| compound | symmetry | method | result |
|---|---|---|---|
| K₂Ba₂SbBi | P4mm, tetragonal | GGA-PBEsol | volume of the conventional unit cell 290.2 Å³; number of formula units Z 1; volume per atom 48.36 Å³ |
| Ta₂NiAl₃ | P6₃/mmc, hexagonal | HSE | volume of the conventional unit cell (12 atoms) 175.1 Å³ |
| NbTaGe | Fmmm | HSE | cell volume (Z = 8) 411.4 Å³ |
| SrCa₃Ag₆Ge₂ | R3m, rhombohedral | r2SCAN+SOC | unit cell volume (hexagonal axes) 812.1 Å³; number of atoms in the cell 36 |